Ti5Al2C3 in R-3m / r²SCAN / cell volume V (hexagonal axes, 30 atoms) 394.2 Å³ / volume per atom 13.14 Å³